Computed values

D019 MoCo₃ (300 K) was studied in DFT (r2SCAN) (remark: metallic, and in good metals electrons carry most of the heat; the lattice part leaves out scattering by electrons, so may be too high), where its κ_lat equals 27 W m-1 K-1, its isotopically pure lattice thermal conductivity equals 30 W m-1 K-1, its κ_lat (grain size 100 nm) equals 19 W m-1 K-1, its thermal diffusivity α (lattice only) equals 8.2 mm²/s, its ρc_v equals 3.29 MJ/(m³ K) and its heat-capacity-weighted mean anharmonic linewidth relative to frequency (%) equals 0.31.

wolframite-type MnMoO₄ (600 K) was studied in r2SCAN+U, where its κ_lat equals 2.6 W m-1 K-1, its isotopically pure lattice thermal conductivity equals 2.6 W m-1 K-1, its κ_lat (grain size 100 nm) equals 2.4 W m-1 K-1, its thermal diffusivity α (lattice only) equals 0.79 mm²/s, its ρc_v equals 3.33 MJ/(m³ K) and its heat-capacity-weighted mean anharmonic linewidth relative to frequency (%) equals 5.2.

Within r2SCAN+rVV10, ordered Cd₀.₂₅Zn₀.₇₅Se [No. 38] (300 K) is found to have a κ_lat of 6.8 W m-1 K-1, an isotopically pure lattice thermal conductivity of 7.0 W m-1 K-1, a κ_lat (grain size 100 nm) of 3.8 W m-1 K-1, a thermal diffusivity α (lattice only) of 4.1 mm²/s, a ρc_v of 1.65 MJ/(m³ K) and a heat-capacity-weighted mean anharmonic linewidth relative to frequency (%) of 1.5.

Within DFT (r2SCAN), CuZn₂GaS₄ [No. 121] (600 K) is found to have a κ_lat of 6.9 W m-1 K-1, an isotopically pure lattice thermal conductivity of 7.0 W m-1 K-1, a κ_lat (grain size 100 nm) of 3.4 W m-1 K-1, a thermal diffusivity α (lattice only) of 3.3 mm²/s, a ρc_v of 2.11 MJ/(m³ K) and a heat-capacity-weighted mean anharmonic linewidth relative to frequency (%) of 5.1.

Ca₅Al₂P₆ [No. 55] (300 K) was studied in DFT (r2SCAN), where its κ_lat equals 4.4 W m-1 K-1, its isotopically pure lattice thermal conductivity equals 4.5 W m-1 K-1, its κ_lat (grain size 100 nm) equals 3.2 W m-1 K-1, its thermal diffusivity α (lattice only) equals 2.6 mm²/s, its ρc_v equals 1.69 MJ/(m³ K) and its heat-capacity-weighted mean anharmonic linewidth relative to frequency (%) equals 1.4.

YSc(BO₃)₂ [No. 148] (600 K) was studied in DFT (r2SCAN), where its κ_lat equals 4.5 W m-1 K-1, its isotopically pure lattice thermal conductivity equals 4.6 W m-1 K-1, its κ_lat (grain size 100 nm) equals 3.6 W m-1 K-1, its thermal diffusivity α (lattice only) equals 1.4 mm²/s, its ρc_v equals 3.23 MJ/(m³ K) and its heat-capacity-weighted mean anharmonic linewidth relative to frequency (%) equals 3.6.

Within r2SCAN+rVV10, PrTeCl [No. 129] (300 K) is found to have a κL along a of 5.0 W m-1 K-1, a lattice thermal conductivity κl in the b direction of 5.0 W m-1 K-1 and a lattice part of the thermal conductivity along c of 3.8 W m-1 K-1.

Within DFT (r2SCAN), SrTiTeO6 [P312] (at 300 K) is found to have a κL along a of 6.9 W m-1 K-1, a lattice thermal conductivity κl in the b direction of 6.9 W m-1 K-1 and a lattice part of the thermal conductivity along c of 4.0 W m-1 K-1.

Ca₃Lu₄O₉ [No. 146] (600 K) was studied in DFT (r2SCAN), where its κL along a equals 1.9 W m-1 K-1, its lattice thermal conductivity κl in the b direction equals 1.9 W m-1 K-1 and its lattice part of the thermal conductivity along c equals 2.0 W m-1 K-1.

Within r2SCAN+rVV10, In₃AsS₃ [No. 8] (600 K) is found to have a κL along a of 0.91 W m-1 K-1, a lattice thermal conductivity κl in the b direction of 1.4 W m-1 K-1 and a lattice part of the thermal conductivity along c of 0.71 W m-1 K-1.

NiCoRhO₄ [No. 91] (300 K) was studied in r2SCAN+U, where its κL along a equals 18 W m-1 K-1, its lattice thermal conductivity κl in the b direction equals 18 W m-1 K-1 and its lattice part of the thermal conductivity along c equals 17 W m-1 K-1.

Within r2SCAN+rVV10, ordered AgGa₀.₅Al₀.₅Se₂ [No. 82] (300 K) is found to have a κ_lat of 0.64 W m-1 K-1, an isotopically pure lattice thermal conductivity of 0.65 W m-1 K-1, a κ_lat (grain size 100 nm) of 0.59 W m-1 K-1, a thermal diffusivity α (lattice only) of 0.40 mm²/s, a ρc_v of 1.60 MJ/(m³ K) and a heat-capacity-weighted mean anharmonic linewidth relative to frequency (%) of 5.1.

NbO₂I [No. 62] (600 K) was studied in r2SCAN+rVV10, where its κ_lat equals 4.2 W m-1 K-1, its isotopically pure lattice thermal conductivity equals 4.2 W m-1 K-1, its κ_lat (grain size 100 nm) equals 3.5 W m-1 K-1, its thermal diffusivity α (lattice only) equals 2.1 mm²/s, its ρc_v equals 2.01 MJ/(m³ K) and its heat-capacity-weighted mean anharmonic linewidth relative to frequency (%) equals 3.7.

Within DFT (r2SCAN), La2MgTiO6 [P21/c] (at 600 K) is found to have a κL along a of 2.6 W m-1 K-1, a lattice thermal conductivity κl in the b direction of 2.2 W m-1 K-1 and a lattice part of the thermal conductivity along c of 2.6 W m-1 K-1.

Within DFT (r2SCAN), icosahedral boron arsenide (B₆As) (600 K) is found to have a κL along a of 50 W m-1 K-1, a lattice thermal conductivity κl in the b direction of 50 W m-1 K-1 and a lattice part of the thermal conductivity along c of 41 W m-1 K-1.

Si₂BP [No. 122] (600 K) was studied in DFT (r2SCAN), where its κ_lat equals 69 W m-1 K-1, its isotopically pure lattice thermal conductivity equals 71 W m-1 K-1, its κ_lat (grain size 100 nm) equals 28 W m-1 K-1, its thermal diffusivity α (lattice only) equals 28 mm²/s, its ρc_v equals 2.46 MJ/(m³ K) and its heat-capacity-weighted mean anharmonic linewidth relative to frequency (%) equals 0.52.

Cu2FeSiS4 [Pmn21] (at 600 K) was studied in DFT (r2SCAN), where its κL along a equals 2.7 W m-1 K-1, its lattice thermal conductivity κl in the b direction equals 2.6 W m-1 K-1 and its lattice part of the thermal conductivity along c equals 3.0 W m-1 K-1.

Within DFT (r2SCAN), Li₄PbO₄ [No. 63] (300 K) is found to have a κ_lat of 7.9 W m-1 K-1, an isotopically pure lattice thermal conductivity of 8.0 W m-1 K-1, a κ_lat (grain size 100 nm) of 4.4 W m-1 K-1, a thermal diffusivity α (lattice only) of 2.8 mm²/s, a ρc_v of 2.83 MJ/(m³ K) and a heat-capacity-weighted mean anharmonic linewidth relative to frequency (%) of 1.8.

Within DFT (r2SCAN), BaV₂SiO₈ [No. 147] (300 K) is found to have a κL along a of 3.4 W m-1 K-1, a lattice thermal conductivity κl in the b direction of 3.4 W m-1 K-1 and a lattice part of the thermal conductivity along c of 2.0 W m-1 K-1.

TmBi₂O₄Br [No. 123] (600 K) was studied in DFT (r2SCAN), where its κL along a equals 4.2 W m-1 K-1, its lattice thermal conductivity κl in the b direction equals 4.2 W m-1 K-1 and its lattice part of the thermal conductivity along c equals 0.75 W m-1 K-1.

wurtzite AlP [P63mc] (at 300 K) was studied in DFT (r2SCAN), where its κL along a equals 98 W m-1 K-1, its lattice thermal conductivity κl in the b direction equals 98 W m-1 K-1 and its lattice part of the thermal conductivity along c equals 91 W m-1 K-1. In experiments on AlP (F-43m), the thermal conductivity is 90 W/(m K) (300 K). In experiments on AlP (zincblende, F-43m), the thermal conductivity is 0.9 W/(cm K).

Within DFT (r2SCAN), PdGaF₆ [No. 2] (300 K) is found to have a κL along a of 9.3 W m-1 K-1, a lattice thermal conductivity κl in the b direction of 8.0 W m-1 K-1 and a lattice part of the thermal conductivity along c of 12 W m-1 K-1.

CaNi2O4 [P2/c] (at 600 K) was studied in r2SCAN+U, where its κ_lat equals 3.8 W m-1 K-1, its isotopically pure lattice thermal conductivity equals 3.8 W m-1 K-1, its κ_lat (grain size 100 nm) equals 3.2 W m-1 K-1, its thermal diffusivity α (lattice only) equals 1.1 mm²/s, its ρc_v equals 3.44 MJ/(m³ K) and its heat-capacity-weighted mean anharmonic linewidth relative to frequency (%) equals 4.4.

Mg₂CdTeSe₂ [No. 36] (300 K) was studied in r2SCAN+rVV10, where its κ_lat equals 4.4 W m-1 K-1, its isotopically pure lattice thermal conductivity equals 4.5 W m-1 K-1, its κ_lat (grain size 100 nm) equals 2.4 W m-1 K-1, its thermal diffusivity α (lattice only) equals 3.3 mm²/s, its ρc_v equals 1.35 MJ/(m³ K) and its heat-capacity-weighted mean anharmonic linewidth relative to frequency (%) equals 1.2.